Simulation summary

Crystal, Symmetry, System, Theory, O adsorption energy (HSE06) [eV], S adsorption energy (HSE06) [eV], HSE06 adsorption energy of O relative to that of S [eV]
ordered Hg₀.₇₅Cd₀.₂₅Te, P-43m, (100) surface, the study of adsorption in HSE06 (starting from r2SCAN+rVV10's structures), 2.29, 0.80, 1.48